DFT results

1. ordered In₀.₂₅Ga₀.₇₅ in I4/mmm, tetragonal: r²SCAN unit cell volume (8 atoms) 160.7 Å³, volume per atom 20.09 Å³